{"compound": "C11H9ClN2O2", "space_group": "P-1", "method": "r²SCAN+rVV10", "elastic constant (C45) [GPa]": -3.2, "elastic constant (C46) [GPa]": -0.3, "elastic constant (C56) [GPa]": -0.2}
{"compound": "LaMg11Al", "space_group": "C2/m", "method": "DFT-r2SCAN", "elastic constant (C46) [GPa]": -0.2}